Computed values

compound	symmetry	method	result
Y3Fe2Ga9	No. 71	r²SCAN	total spin moment 0.00 μB per formula unit
Sc2ZrTiN4	No. 139	r²SCAN	total spin moment 0.00 μB/formula unit